First-principles data

r2SCAN+rVV10 gives CsNaTe (space group No. 129) a 1D u_rms(Cs) at 298 K of 0.170 angstrom, a 1D u_rms(Na) at 298 K of 0.160 angstrom and a 1D u_rms(Te) at 298 K of 0.142 angstrom. r2SCAN+rVV10 predicts that TiSe(10-10) [P6_3/mmc] covered by Pd2Ge(10-11) [P-62m] has a separation work of 1.65 J m-2, a minimum interfacial distance of 2.47 angstrom and an interfacial contact potential of 0.652 eV. DFT-r2SCAN gives sodium aluminum hydroxycarbonate (space group No. 74) a m*_DOS (electrons) of 0.57 m0, a conduction band effective density of states Nc at 300 K of 1.1e+19 cm⁻³, an E_CB2 − E_CB1 of 0.58 eV, a mh of 7.7 m0, a density-of-states mass md* for holes of 10 m0 and a valence band effective density of states Nv at 300 K of 8.2e+20 cm⁻³. DD-r2SCANH with spin-orbit coupling predicts that CuInW2O8 (space group No. 15) has a minimum direct energy gap less the fundamental gap with the dielectric-dependent hybrid DD-r²SCANH of 0.04 eV.